## Ni2 Pt1 Se4 [P-1, No. 2]
DFT-HSE06 results
calculated band gap: 0.00 eV

## Hg2 S1 Se1 [P3_221, No. 154]
DFT-r2SCAN results
D_calc: 7.96 g/cm3
signed distance to the hull of all other phases (positive above): 4 meV/atom
cohesive energy of the solid: 1.85 eV per atom